Calculated properties

When BaBiO(BO3) in C2/m is calculated with r²SCAN, the elastic tensor component C11 is 66.4 GPa, the elastic tensor component C12 is 25.1 GPa, the elastic tensor component C13 is 34.3 GPa, the elastic tensor component C22 is 178 GPa, the elastic tensor component C23 is 25.9 GPa and the elastic tensor component C33 is 93.2 GPa. When Ca3Mg4Si4 in Immm is calculated with r²SCAN, the elastic tensor component C11 is 115 GPa, the elastic tensor component C12 is 38.8 GPa, the elastic tensor component C13 is 15.7 GPa, the elastic tensor component C22 is 89.4 GPa, the elastic tensor component C23 is 27.6 GPa and the elastic tensor component C33 is 131 GPa. When MgCo4O8 in C2/m is calculated with r2SCAN+U, the elastic tensor component C46 is -3.1 GPa. When CaPt5 in P6/mmm is calculated with r²SCAN, the elastic tensor component C11 is 268 GPa, the elastic tensor component C12 is 125 GPa, the elastic tensor component C13 is 129 GPa, the elastic tensor component C33 is 390 GPa and the elastic tensor component C44 is 72.8 GPa. We ran r²SCAN on Y2CoSi2 in C2/m and found that its elastic tensor component C11 is 165 GPa, its elastic tensor component C12 is 70.2 GPa, its elastic tensor component C13 is 46.7 GPa, its elastic tensor component C22 is 198 GPa, its elastic tensor component C23 is 49.3 GPa and its elastic tensor component C33 is 199 GPa. We ran r²SCAN on cesium peroxodisulfate in P21/c and found that its elastic tensor component C44 is 5.3 GPa, its elastic tensor component C55 is 9.7 GPa, its elastic tensor component C66 is 14.7 GPa, its elastic tensor component C15 is -2.7 GPa, its elastic tensor component C25 is -1.8 GPa and its elastic tensor component C35 is -3.4 GPa. We ran r²SCAN on Sc3HfN4 in Cmmm and found that its elastic tensor component C44 is 183 GPa, its elastic tensor component C55 is 178 GPa and its elastic tensor component C66 is 182 GPa. When Na2BO2(OH) in Pnma is calculated with r²SCAN, the elastic tensor component C11 is 149 GPa, the elastic tensor component C12 is 22.4 GPa, the elastic tensor component C13 is 26.4 GPa, the elastic tensor component C22 is 74.5 GPa, the elastic tensor component C23 is 24.3 GPa and the elastic tensor component C33 is 124 GPa.